Within DFT (r2SCAN), Ti2Ga3 (P4/m) is found to have a rms displacement along one axis at 298 K (Ti) of 0.068 Å and a rms displacement along one axis at 298 K (Ga) of 0.077 Å.

CsNa3P4O12·4H2O (Imm2) was studied in DFT (r2SCAN), where its rms displacement along one axis at 298 K (Cs) equals 0.190 Å, its rms displacement along one axis at 298 K (Na) equals 0.127 Å, its rms displacement along one axis at 298 K (H) equals 0.200 Å, its rms displacement along one axis at 298 K (P) equals 0.104 Å and its rms displacement along one axis at 298 K (O) equals 0.138 Å.

Within DFT (r2SCAN), K3Ca2RuO6 (C2/m) is found to have a rms displacement along one axis at 298 K (K) of 0.108 Å, a rms displacement along one axis at 298 K (Ca) of 0.077 Å, a rms displacement along one axis at 298 K (Ru) of 0.061 Å and a rms displacement along one axis at 298 K (O) of 0.081 Å.

BaH2TeO2F4 (Pmn2_1) was studied in DFT (r2SCAN), where its rms displacement along one axis at 298 K (Ba) equals 0.119 Å, its rms displacement along one axis at 298 K (H) equals 0.185 Å, its rms displacement along one axis at 298 K (Te) equals 0.107 Å, its rms displacement along one axis at 298 K (O) equals 0.124 Å and its rms displacement along one axis at 298 K (F) equals 0.151 Å.

CuCrHfS4 (Imma) was studied in DFT (r2SCAN), where its rms displacement along one axis at 298 K (Cu) equals 0.102 Å, its rms displacement along one axis at 298 K (Cr) equals 0.078 Å, its rms displacement along one axis at 298 K (Hf) equals 0.090 Å and its rms displacement along one axis at 298 K (S) equals 0.082 Å.

La2WO6 (P212121) was studied in DFT (r2SCAN), where its rms displacement along one axis at 298 K (La) equals 0.077 Å, its rms displacement along one axis at 298 K (W) equals 0.067 Å and its rms displacement along one axis at 298 K (O) equals 0.096 Å.

Tm2Cu2In (P4/mbm) was studied in DFT (r2SCAN), where its rms displacement along one axis at 298 K (Tm) equals 0.090 Å, its rms displacement along one axis at 298 K (Cu) equals 0.098 Å and its rms displacement along one axis at 298 K (In) equals 0.099 Å.

Within r2SCAN+U, KNiAl2(PO4)3·2H2O (C2/c) is found to have a rms displacement along one axis at 298 K (K) of 0.201 Å, a rms displacement along one axis at 298 K (Ni) of 0.082 Å, a rms displacement along one axis at 298 K (Al) of 0.069 Å, a rms displacement along one axis at 298 K (H) of 0.170 Å, a rms displacement along one axis at 298 K (P) of 0.071 Å and a rms displacement along one axis at 298 K (O) of 0.098 Å.

Within DFT (r2SCAN), dicopper oxide (Pn-3m) is found to have a rms displacement along one axis at 298 K (Cu) of 0.157 Å and a rms displacement along one axis at 298 K (O) of 0.151 Å.

perovskite strontium hafnium sulfide was studied in DFT (r2SCAN), where its rms displacement along one axis at 298 K (Sr) equals 0.109 Å, its rms displacement along one axis at 298 K (Hf) equals 0.082 Å and its rms displacement along one axis at 298 K (S) equals 0.097 Å.

h-ZrRuP (P-62m) was studied in DFT (r2SCAN), where its rms displacement along one axis at 298 K (Zr) equals 0.064 Å, its rms displacement along one axis at 298 K (Ru) equals 0.069 Å and its rms displacement along one axis at 298 K (P) equals 0.067 Å.

Within r2SCAN+U, MnPtSnO6 (P4_2nm) is found to have a rms displacement along one axis at 298 K (Mn) of 0.052 Å, a rms displacement along one axis at 298 K (Pt) of 0.046 Å, a rms displacement along one axis at 298 K (Sn) of 0.053 Å and a rms displacement along one axis at 298 K (O) of 0.076 Å.

Within r2SCAN+U, MgMnTeO6 (P-31c) is found to have a rms displacement along one axis at 298 K (Mg) of 0.079 Å, a rms displacement along one axis at 298 K (Mn) of 0.057 Å, a rms displacement along one axis at 298 K (Te) of 0.054 Å and a rms displacement along one axis at 298 K (O) of 0.071 Å.

Within DFT (r2SCAN), Nb5Ge3 (I4/mcm) is found to have a rms displacement along one axis at 298 K (Nb) of 0.060 Å and a rms displacement along one axis at 298 K (Ge) of 0.061 Å.

double perovskite NaCa2IO6 was studied in DFT (r2SCAN), where its rms displacement along one axis at 298 K (Na) equals 0.095 Å, its rms displacement along one axis at 298 K (Ca) equals 0.087 Å, its rms displacement along one axis at 298 K (I) equals 0.061 Å and its rms displacement along one axis at 298 K (O) equals 0.094 Å.

Within DFT (r2SCAN), Cu3NbTe2S2 (Cmm2) is found to have a rms displacement along one axis at 298 K (Cu) of 0.118 Å, a rms displacement along one axis at 298 K (Nb) of 0.080 Å, a rms displacement along one axis at 298 K (Te) of 0.100 Å and a rms displacement along one axis at 298 K (S) of 0.099 Å.